Compound	Symmetry	Method	Atomic volume [Å³ per atom]
Hf2Co2Ir2ZnAl	P-4m2, No. 115	r2SCAN	14.7